DFT results

When orthorhombic BaSiN2 (Cmce) is calculated with r²SCAN+rVV10, the conduction-band effective mass is 0.97 m_0.

When ilmenite-type magnesium metagermanate (under an applied pressure of 12 GPa) is calculated with LDA, the conduction-band effective mass is 0.38 m_0.